Calculated properties

tetragonal Mg-Sc-Sn compound MgScSn<sub>6</sub> in P4/mmm was studied in PBEsol, where its cell volume V (Z = 1) equals 193.4 Å³.
Within PBEsol, Cd4SSeTe2 in Amm2 is found to have a conventional cell volume of 482.9 Å³ and a number of formula units Z of 2.
hexagonal Zr-Sn compound Zr<sub>5</sub>Sn<sub>3</sub> in P6<sub>3</sub>/mcm was studied in HSE06+D3, where its cell volume V (16 atoms) equals 342.7 Å³.
Within PET-OMAD-S (machine-learned potential), rhombohedral HfNb<sub>2</sub>Si<sub>2</sub>C<sub>5</sub> in R3m is found to have a unit cell volume (hexagonal axes, Z = 3) of 386.6 Å³.
Within r2SCAN, HfNb4 in C2/m is found to have a unit cell volume of 187.7 Å³ and a number of atoms in the cell of 10.
Within r2SCAN, tetragonal CsK<sub>2</sub>LiSe<sub>4</sub> (cesium potassium lithium selenide) in I4/mcm is found to have a unit cell volume of 1142 Å³, a number of formula units Z of 4 and a volume per atom of 35.68 Å³.
Within LDA, tetragonal ordered Ga<sub>0.25</sub>Al<sub>0.75</sub>N in P-4m2 is found to have a cell volume of 84.78 Å³ and a number of atoms in the cell of 8.
Within r²SCAN+SOC, Nb3W2 in I4/mmm is found to have a unit cell volume of 170.5 Å³ and a number of atoms in the cell of 10.
Hf4C3N in Pm-3m was studied in PET-OMAD-S (machine-learned potential), where its volume of the unit cell (8 atoms) equals 96.10 Å³.
Within r2SCAN, orthorhombic La-Y-Pd-Cu compound LaYPdCu in Amm2 is found to have a unit cell volume of 189.9 Å³, a number of atoms in the cell of 8 and a volume per atom of 23.74 Å³.
Within MACE-MPA-0+D3(BJ) (machine-learned potential), trigonal GaSF in P3m1 is found to have a unit cell volume of 61.35 Å³ and a number of formula units Z of 1.
orthorhombic LiIn(CN<sub>2</sub>)<sub>2</sub> in Pbcn was studied in HSE06, where its unit cell volume equals 383.4 Å³ and its number of atoms in the cell equals 32.
Within HSE06, KAuO2 in C2/m is found to have a volume of the unit cell (Z = 2) of 136.3 Å³.
Y3Fe2Ge7 in Cmmm was studied in r2SCAN, where its cell volume equals 445.2 Å³, its number of formula units Z equals 2 and its volume per atom equals 18.55 Å³.
YScPd in P-62m was studied in PBEsol, where its volume of the unit cell (Z = 3) equals 199.9 Å³ and its volume per atom equals 22.21 Å³.
Within r²SCAN+D4, Heusler Pd2TiSn in Fm-3m is found to have a volume of the unit cell (16 atoms) of 262.2 Å³.